- NaY₂Al₇C₇ (P6₃/mmc, No. 194): r2SCAN magnetic moment per formula unit 0.00 μB